Calculated properties

With r²SCAN, we obtain for InMg2SbO6 in No. 146 a net magnetic moment of 0.00 μB per formula unit.

With r²SCAN, we obtain for SnYGe in No. 63 a net magnetic moment of 0.00 μB per formula unit.

Calculations on BiAgCs2 in No. 63 with GGA-PBE yield a net magnetic moment of 0.00 μB per formula unit.

With r²SCAN, we obtain for Pb2Ca3Na4O9 in No. 12 a net magnetic moment of 0.00 μB per formula unit.

Calculations on Mo4N3 in Imm2 with r²SCAN yield a net magnetic moment of 0.00 μB per formula unit.

Calculations on AlPt2Co3 in No. 123 with HSE06 (remark: another spin order may be lower) yield a net magnetic moment of 6.32 μB per formula unit.

With MS2, we obtain for O'3-sodium nickel oxide in No. 12 a net magnetic moment of 1.0 μB per formula unit.

Calculations on mullite-type Fe4Bi2O9 with HSE06 yield a net magnetic moment of 0.00 μB per formula unit.